| compound | space group | system | functional | remark | work function Φ [eV] |
|---|---|---|---|---|---|
| Ir5Cr (0 1 0) | Cmmm, No. 65 | 22.7 Å thick film | DFT-HSE06 | doubtful | 5.4 |